{"formula": "vacancy-ordered double perovskite Rb2PdBr6", "sg": "Fm-3m", "case": "(110) surface, 10.9 Å film", "xc": "r2SCAN", "surface electron affinity [eV]": 5.86}
{"formula": "bialkali antimonide CsK2Sb", "case": "(110) surface plane, film 6.0 angstroms in thickness", "xc": "r2SCAN", "surface electron affinity [eV]": 1.58, "expt.": "CsK2Sb (cubic, Fm-3m): surface electron affinity 1.1 eV (p-type)"}
{"formula": "Sr2RhSbO6", "sg": "P21/c", "case": "(001) surface, ending in 2 O over RhSb, from the bulk band edges", "xc": "HSE06", "surface electron affinity [eV]": 3.92}
{"formula": "CdBeTe2", "sg": "Pmc21", "case": "(010) surface, ending in Cd over Te, from the bulk band edges", "xc": "HSE06", "surface electron affinity [eV]": 3.00}
{"formula": "LaFAt2", "sg": "R3m, rhombohedral", "case": "nanosheet, 4L", "xc": "HSE06+D3", "remark": "doubtful: the result may have an error that comes from the set-up or the analysis", "surface electron affinity [eV]": 3.21}
{"formula": "M-LiTa3O8", "case": "(22-1) surface plane, top layer O, then O, 2 O, O, O and LiTa3, from the bulk band edges", "xc": "r2SCAN", "surface electron affinity [eV]": 4.08}
{"formula": "In3AsS3", "sg": "Cm, monoclinic", "case": "(010) surface plane, film 8.1 angstroms in thickness", "xc": "HSE03", "surface electron affinity [eV]": 4.23}
{"formula": "CsIF6", "sg": "R-3, rhombohedral", "case": "(11-20) surface plane, film 8.1 angstroms in thickness", "xc": "HSE06", "surface electron affinity [eV]": 2.58}
{"formula": "Hg2(H4TeO6)(H6TeO6)·2H2O", "sg": "P-1, triclinic", "case": "(10-1) surface plane, top layer H, then O (out of HO3), a half-occupied layer of H and H, from the bulk band edges", "xc": "r²SCAN+rVV10", "surface electron affinity [eV]": 2.92}
{"formula": "SrGaH5", "sg": "Pnma, orthorhombic", "case": "(001) surface plane, top layer Sr, then 2 H, from the bulk band edges", "xc": "HSE06", "surface electron affinity [eV]": 0.50}
{"formula": "Cu2GaAlSe4", "sg": "I-4", "case": "(101) surface, ending in Se over Ga, Se and Al, from the bulk band edges", "xc": "HSE06", "surface electron affinity [eV]": 4.01}
{"formula": "PtS", "sg": "P42/m, tetragonal", "case": "(001) surface plane, top layer a half-occupied layer of Pt, then 2 S, from the bulk band edges", "xc": "HSE06", "surface electron affinity [eV]": 5.07}